- Cs$_3$Mn$_2$H$_9$ in P6$_3$/mmc: DFT (r2SCAN) elastic stiffness constant C$_{11}$ 22.3 GPa, elastic stiffness constant C$_{12}$ 10.7 GPa, elastic stiffness constant C$_{13}$ 6.2 GPa, elastic stiffness constant C$_{33}$ 23.3 GPa, elastic stiffness constant C$_{44}$ 6.4 GPa
- ScNiIr in Imma: DFT (r2SCAN) elastic stiffness constant C$_{11}$ 292 GPa, elastic stiffness constant C$_{12}$ 128 GPa, elastic stiffness constant C$_{13}$ 160 GPa, elastic stiffness constant C$_{22}$ 344 GPa, elastic stiffness constant C$_{23}$ 152 GPa, elastic stiffness constant C$_{33}$ 269 GPa